Calculated properties

CuAsS (space group P-3m1) by DFT (PBEsol) → density of states N(E) averaged over approximately EF ± 0.2 eV 0.272 states/eV per atom
Ni2Se3 (space group R-3m), on the lattice of Pd2Se3 by hybrid DFT (HSE06) → density of states N(E) averaged over approximately EF ± 0.2 eV 0.565 states/eV per atom